Simulation summary

Crystal; Space group; System; Method; Remark; Result
Fe2(HPO3)3; P63/m; -; r²SCAN+U; -; "F_vib(50 K) 120 meV/atom; F_vib(100 K) 119 meV/atom; F_vib(200 K) 112 meV/atom; F_vib(298 K) 99 meV/atom; F_vib(600 K) 32 meV/atom; F_vib(1000 K) -105 meV/atom"
TlNdTe2; R-3m; -; r²SCAN+rVV10 shifted to the HSE06 gap; -; "ordinary index no at 589 nm (E ⊥ c) 3.52; nc(589 nm) 3.54"
titanite-type CaAlSiO4F; -; Ge_Al defect, 1 in 6; r2SCAN; -; "net spin magnetic moment per cell 1 μB; largest atomic spin magnetic moment 0.305 μB"
Sc5ZrNi6; Cmmm; -; r2SCAN; -; "absorption cross section per unit volume of a small sphere in water from 400 to 700 nm 19 μm²/μm³; absorption cross section per unit volume of a small sphere in water from 700 to 1350 nm 9.7 μm²/μm³"
Co2Ni; C2/m; -; r2SCAN; -; "product of resistivity and electron mean free path along the least favourable axis 9.38 ×10⁻¹⁶ Ω m²; spin polarization of the current 66 %"
Sr2Zn3InAl4; P-4m2; neutral Sr_Al defect (site 1 of 3), 30-atom cell; HSE06; -; DOS within ~0.4 eV of EF 0.304 states/eV per atom
Rb3TlW2S8; P-3m1; -; r²SCAN+rVV10; -; "nearest-neighbour W–S distance 2.16 Å; nearest-neighbour Tl–S distance 2.99 Å; nearest-neighbour Rb–S distance 3.28 Å"
Ta2MnFe; Fm-3m; -; r2SCAN; -; "nearest-neighbour Ta–Fe distance 2.64 Å; nearest-neighbour Ta–Mn distance 2.64 Å"
La3CuGeSe7; P63; F_Se defect, site 6c at 0.1 0.58 0.26, in the growth that favours it most; r²SCAN+rVV10 with HSE06 band edges; -; "charge-state +1 formation energy (EF at the VB maximum) 0.68 eV; charge-state 0 formation energy (EF at the VB maximum) 2.08 eV; charge-state -1 formation energy (EF at the VB maximum) 2.81 eV"
CuNb(PO4)2; P21/m; at 600 K; r2SCAN; -; "third-order anharmonic force in classically sampled thermal configurations as a percent of the harmonic force 19; percent of heat-carrying phonon scattering due to four-phonon processes 30; percentage of κ_lat carried by phonon coherences 27"
La2Cl3 (lanthanum sesquichloride); C2/m; -; r²SCAN+rVV10 shifted to the HSE06 gap; -; "computed blueshift of the absorption onset from the bandgap 0.14 eV; lowest photon energy with direct absorption coefficient α_dir ≥ 10 μm⁻¹ 1.34 eV; coefficient of direct absorption for 589 nm light 31 per μm; maximum theoretical PV efficiency for a 0.5-micrometer-thick absorber (direct absorption only) 24.3 %"
C15 CaPt2; Fd-3m; (110) surface, ending in Pt over CaPt and, on the other side, ending in CaPt over Pt; r2SCAN; -; "mean surface energy γ 1.54 J/m^2; average of the principal surface stresses (mean of both faces, tension positive) 0.6 N/m"
Na2Al(OH)4Cl; P4/nmm; -; r2SCAN; -; "u_rms of H along c at 298 K 0.189 Å; rms displacement of H perpendicular to c at 298 K 0.186 Å; u_rms of Cl along c at 298 K 0.126 Å; rms displacement of Cl perpendicular to c at 298 K 0.135 Å"
CaTiPd2Bi2; I-42d; (211) surface; r2SCAN; may be polar; specific surface energy 1.04 J/m^2
HfGeO4; I41/a; -; r²SCAN, corrected for spin-orbit coupling; -; computed direct band gap 5.13 eV
Ca2MnTaO6; P21/m; -; r²SCAN+U; -; "stiffness coefficient c44 102 GPa; stiffness coefficient c55 72.6 GPa; stiffness coefficient c66 88.0 GPa; stiffness coefficient c15 27.9 GPa; stiffness coefficient c25 -2.7 GPa; stiffness coefficient c35 28.1 GPa"
ScIn2AlN4; I-4; -; MACE-MPA-0 (machine-learned potential); -; "shear modulus (VRH average) 52.55 GPa; isotropic Young's modulus in the Voigt–Reuss–Hill (VRH) scheme 138.4 GPa; C11 169.7 GPa; C12 106.4 GPa; C13 102.9 GPa; C33 170.5 GPa"
CaNi2Fe(PO4)3; Imma; at 600 K; r²SCAN+U; -; "lattice heat conductivity 2.0 W/m·K; lattice thermal conductivity without isotope scattering 2.0 W/m·K; lattice thermal conductivity of a polycrystal with 100 nm grains 1.7 W/m·K; lattice component of thermal diffusivity 0.63 mm²/s; volumetric specific heat at constant volume 3.15 MJ/(m³ K); heat-capacity-weighted relative anharmonic linewidth (% of phonon frequency) 4.9"
Ba7Ir6O19; C2/m; -; HSE06; -; "electron effective mass along the lightest direction 3.9 m_e; electron density-of-states effective mass 11 m_e; effective density of states at the conduction band edge at 300 K 9.2e+20 cm⁻³; hole mass 3.5 m_e; hole effective mass along the lightest direction 2.1 m_e; largest principal hole effective mass 14 m_e"
Na2YbMoO4(PO4); Ibca; -; r2SCAN; -; E_form -2.61 eV atom⁻¹
Sr2Al3O6F; P-1; -; r2SCAN; -; "ratio of bulk to shear moduli (K/G) 1.74; longitudinal sound velocity vL 6.40 km/s; sound velocity vT (shear mode) 3.65 km/s; average acoustic velocity 4.06 km/s; Debye temperature 504 K; lower limit of lattice thermal conductivity 1.3 W/m·K"
Ag2ZnSiS4; P1; -; r²SCAN, harmonic; -; "lowest Γ-point optical phonon frequency (r2SCAN, negative if imaginary) 33 cm-1; ω_max(Γ) (r2SCAN, no LO-TO splitting) 522 cm-1; minimum r2SCAN phonon frequency at cell-doubling zone-boundary points (negative if imaginary) 29 cm-1; largest imaginary phonon frequency (r2SCAN, given as negative, 0 if none) 0 cm-1; highest r2SCAN phonon frequency 532 cm-1; mean vibrational frequency from the r²SCAN functional 216 cm-1"
Cu2CdSnSe2S2; Fmm2; F_S defect, in the growth that favours it most; r²SCAN with HSE06 band edges; further charges may be stable; "charge-state +1 formation energy (EF at the VB maximum) 0.55 eV; charge-state -1 formation energy (EF at the VB maximum) 2.16 eV"
WIr2Al8; Immm; -; r2SCAN; -; principal EFG component Vzz at the W site -12.0 ×10²¹ V/m²
Mg2P2Se6; R-3; at 300 K; r²SCAN+rVV10; -; "lattice heat conductivity 4.8 W/m·K; lattice thermal conductivity without isotope scattering 4.9 W/m·K; lattice thermal conductivity of a polycrystal with 100 nm grains 3.0 W/m·K; lattice component of thermal diffusivity 3.1 mm²/s; volumetric specific heat at constant volume 1.57 MJ/(m³ K); heat-capacity-weighted relative anharmonic linewidth (% of phonon frequency) 1.6"
La3HfSb5; P63/mcm; Hf 4f core level, reference: hafnium, in space group 194; r2SCAN; -; "binding energy relative to the Fermi level 14.89 eV; core-level ΔEb 0.69 eV; initial-state CLS 0.67 eV; final-state contribution to the CLS 0.02 eV"
YMgFe2O6; P1; -; r²SCAN+U; -; "hole effective mass mh* at 11° from the b* axis 1.2 m_e; valence-band hole effective mass at an angle of 11° to a 1.3 m_e"
tetragonal platinum monosulfide; -; -; r2SCAN; -; specific heat capacity at 300 K 0.191 J g⁻¹ K⁻¹
SnPtS2TeSe; C2/m; +1.2% uniaxial strain along [010]; r²SCAN+D3(BJ); -; "energy difference ΔE with respect to the unstrained lattice 1.095 meV/atom; σ (uniaxial, tension positive) 1.214 GPa"
Pt6AlSn; P4/mmm; -; r2SCAN; -; "lightness (L*) 83; colour parameter a* 0.00; CIELAB b* -2; CIELAB chroma C* 2"
NbRh; P4/mmm; (101) slab, 4.6 Å film; LDA; doubtful: the cells may differ in a second way, such as a distortion that only some of them made, so their differences needn't come from the stated change; WF 4.92 eV
cubic CaS(100)/rhombohedral CsICl2(12-32) heterojunction, coincidence cell 2; -; -; r²SCAN+rVV10 with HSE06 band edges; -; "valence band offset of CaS with respect to CsICl2 1.95 eV; conduction band offset of CaS with respect to CsICl2 2.14 eV"